Within GGA-PBEsol, InAl₃Ga₂N₆ (indium aluminum gallium nitride) (No. 8) is found to have a lowest Γ-point phonon frequency excluding acoustic modes (imaginary reported as negative) of 137.5 cm-1, a mean clamped-ion dielectric constant of 5.466 and an isotropically averaged refractive index n(λ → ∞) of 2.338.
ordered In₀.₇₅Ga₀.₂₅As (No. 115) (under biaxial strain of -0.75% in the (110) plane) was studied in GGA-PBEsol, where its lowest Γ-point phonon frequency excluding acoustic modes (imaginary reported as negative) equals 44.16 cm-1.
Within GGA-PBEsol, ZrAuCu4 (P6/mmm) is found to have a lowest Γ-point phonon frequency excluding acoustic modes (imaginary reported as negative) of 61.08 cm-1.
Within GGA-PBEsol, Au₃Cu₂ intermetallic (No. 71) is found to have a lowest Γ-point phonon frequency excluding acoustic modes (imaginary reported as negative) of 67.20 cm-1.
Within r²SCAN, Ga₄InN₂As₃ (No. 160) (at a pressure of 1.5 GPa) is found to have a lowest Γ-point phonon frequency excluding acoustic modes (imaginary reported as negative) of 35.24 cm-1.
ordered In₀.₃₇₅Ga₀.₆₂₅Se₀.₆₂₅S₀.₃₇₅ (No. 156) (under biaxial strain of -0.75% in the (0001) plane) was studied in r2SCAN+D3(BJ), where its lowest Γ-point phonon frequency excluding acoustic modes (imaginary reported as negative) equals 12.48 cm-1.
MgLaY intermetallic (No. 107) ([110]–[001] shear strain: +2.25%) was studied in PET-MAD-S 1.6 (machine-learned potential), where its lowest Γ-point phonon frequency excluding acoustic modes (imaginary reported as negative) equals 46.36 cm-1.
Within GGA-PBEsol, Sr4Zr3PbO12 (Im-3m) (on the lattice of Ba4Zr3PbO12) is found to have a lowest Γ-point phonon frequency excluding acoustic modes (imaginary reported as negative) of -161.4 cm-1, a mean clamped-ion dielectric constant of 4.769, an isotropically averaged refractive index n(λ → ∞) of 2.184 and a Δn (ne − no) of 0.000.
Within GGA-PBEsol, RuPtNiSi₃ (ruthenium platinum nickel silicide) (No. 160) is found to have a lowest Γ-point phonon frequency excluding acoustic modes (imaginary reported as negative) of 87.93 cm-1.
Within GGA-PBEsol, Sr₂AlNbO₆ (strontium aluminum niobate) (No. 123) is found to have a lowest Γ-point phonon frequency excluding acoustic modes (imaginary reported as negative) of -54.73 cm-1.
Within HSEsol, Ti (titanium) (No. 191) (-1.5% [0001] uniaxial strain) is found to have a lowest Γ-point phonon frequency excluding acoustic modes (imaginary reported as negative) of 126.0 cm-1.
Within PET-OMAD-S (machine-learned potential), CdPb₄STe₄ (No. 166) (under biaxial strain of +0.8% in the (0001) plane) is found to have a lowest Γ-point phonon frequency excluding acoustic modes (imaginary reported as negative) of 30.48 cm-1.
ScPdSn intermetallic (No. 216) was studied in MACE-MPA-0 (machine-learned potential), where its lowest Γ-point phonon frequency excluding acoustic modes (imaginary reported as negative) equals 136.6 cm-1.
ordered V₂Si₀.₅Sn₀.₅C (No. 187) (cell parameters taken from V₄GaSnC₂) was studied in GGA-PBEsol, where its lowest Γ-point phonon frequency excluding acoustic modes (imaginary reported as negative) equals 79.67 cm-1.
Within PET-OMat-S (machine-learned potential), Hf₆TlGaN (hafnium thallium gallium nitride) (No. 216) is found to have a lowest Γ-point phonon frequency excluding acoustic modes (imaginary reported as negative) of 63.15 cm-1.
Within HSE, ZrTi₂AgN (zirconium titanium silver nitride) (No. 123) (-1% [110] uniaxial strain) is found to have a lowest Γ-point phonon frequency excluding acoustic modes (imaginary reported as negative) of 120.0 cm-1.
Within rVV10, Sn₂BiNbO₆ (tin bismuth niobium oxide) (No. 146) is found to have a lowest Γ-point phonon frequency excluding acoustic modes (imaginary reported as negative) of 55.03 cm-1.
Within GGA-PBEsol, Ga2AlN3 (P3m1) (-1.5% uniaxial strain along [0001]) is found to have a lowest Γ-point phonon frequency excluding acoustic modes (imaginary reported as negative) of 121.9 cm-1, a directionally averaged lattice thermal conductivity κL at 300 K of 134.0 W m-1 K-1, a lattice thermal conductivity κ⊥ (normal to c) at 300 K of 151.0 W m-1 K-1, a κL,c(300 K) of 99.87 W m-1 K-1 and an average κL at 300 K (isotopically pure) of 148.9 W m-1 K-1.
MnCoZn₄ intermetallic (No. 123) (-1% [100] uniaxial strain) was studied in GGA-PBEsol, where its lowest Γ-point phonon frequency excluding acoustic modes (imaginary reported as negative) equals 87.03 cm-1.
Ir₂AuZn₄ intermetallic (No. 65) was studied in GGA-PBEsol, where its lowest Γ-point phonon frequency excluding acoustic modes (imaginary reported as negative) equals 60.84 cm-1, its electron-phonon coupling strength λ equals 0.169 and its mean free path of electrons at 300 K equals 21.58 nm.
RuO₄ (ruthenium tetraoxide) (No. 121) (at a pressure of 6 GPa) was studied in rVV10, where its lowest Γ-point phonon frequency excluding acoustic modes (imaginary reported as negative) equals 162.1 cm-1.
Within HSE, LiRuIn₂ intermetallic (No. 225) is found to have a lowest Γ-point phonon frequency excluding acoustic modes (imaginary reported as negative) of 147.3 cm-1.
CdLi₂GeTe₄ (No. 121) was studied in GGA-PBEsol, where its lowest Γ-point phonon frequency excluding acoustic modes (imaginary reported as negative) equals 23.36 cm-1.
Within MACE-MPA-0 (machine-learned potential), NaFePb₂O₆ (sodium iron lead oxide) (No. 146) is found to have a lowest Γ-point phonon frequency excluding acoustic modes (imaginary reported as negative) of 94.67 cm-1.
BaAs3 (C2/m) was studied in r²SCAN, where its lowest Γ-point phonon frequency excluding acoustic modes (imaginary reported as negative) equals 42.82 cm-1.
HfNiGa₂ intermetallic (No. 63) was studied in GGA-PBEsol, where its lowest Γ-point phonon frequency excluding acoustic modes (imaginary reported as negative) equals 92.23 cm-1.
Within GGA-PBEsol, Ba₂Li₃Ge (barium lithium germanide) (No. 166) is found to have a lowest Γ-point phonon frequency excluding acoustic modes (imaginary reported as negative) of 58.49 cm-1.
Within PET-OMAD-S (machine-learned potential), HfZrTi2N4 (I4/mmm) is found to have a lowest Γ-point phonon frequency excluding acoustic modes (imaginary reported as negative) of 157.4 cm-1.
In₇P₄As₃ (No. 160) was studied in GGA-PBEsol, where its lowest Γ-point phonon frequency excluding acoustic modes (imaginary reported as negative) equals 26.70 cm-1.
Within GGA-PBEsol, CdHfAs₂ (cadmium hafnium arsenide) (No. 166) is found to have a lowest Γ-point phonon frequency excluding acoustic modes (imaginary reported as negative) of 63.15 cm-1.
Within PET-OMAD-S (machine-learned potential), hexagonal trinickel nitride (under biaxial strain of +2.4% in the (10-10) plane) is found to have a lowest Γ-point phonon frequency excluding acoustic modes (imaginary reported as negative) of 142.2 cm-1.
Within GGA-PBEsol, Pt8B3C (P422) (on the lattice of Fe8B3C) is found to have a lowest Γ-point phonon frequency excluding acoustic modes (imaginary reported as negative) of -157.2 cm-1.